First-principles data

With r2SCAN+rVV10 and r2SCAN, we obtain for As2 Ba1 Mg1 Sr1 in Cmc2_1, orthorhombic a largest thickness-shear coupling k² of 9.6 %, a maximum effective transverse piezoelectric stress constant of a clamped thin film of 0.80 C/m² and an energy-harvesting figure of merit FOM_max of 4.6 GPa.